crystal & symmetry & method & result \\
\hline
NbSn & I4/mmm, #139 & optPBE-vdW & formation enthalpy -0.01 eV per atom \\
WRu3 & P63/mmc & DFT (LDA) & density of states within about 0.2 eV of the Fermi energy 1.046 states/eV per atom \\